First-principles data

1. cubic SrNiH3 (Pm-3m): r²SCAN unit-cell volume 48.85 Å³, number of atoms in the cell 5
2. infinite-layer SrCuO2 (P4/mmm): SevenNet-l3i5 (machine-learned potential) unit-cell volume (4 atoms) 54.23 Å³